DFT results

* manganese hexafluorozirconate (R-3, No. 148): r2SCAN+U and HSE06 static dielectric constant 7
* Sc2PbSnO6 (R3, No. 146): PBEsol static dielectric constant 23